Within r2SCAN+rVV10, In2USnTe4 in P2/m is found to have an energy above hull of 99 meV/atom, a cohesive energy of 3.61 eV/atom, a states at Fermi level of 0.44 per eV per atom, an unenhanced Sommerfeld coefficient of 8.32 mJ/(mol K²), a density of 6.87 g/cm³ and a formation energy with spin-orbit coupling of -0.499 eV/atom. Within DFT-r2SCAN, La₄Zr₃O₁₂ in No. 2 is found to have an isochoric heat capacity (50 K) of 61 J/(mol K), an isochoric heat capacity (100 K) of 169 J/(mol K), an isochoric heat capacity (200 K) of 317 J/(mol K), an isochoric heat capacity (298 K) of 386 J/(mol K), an isochoric heat capacity (600 K) of 448 J/(mol K) and an isochoric heat capacity (1000 K) of 464 J/(mol K).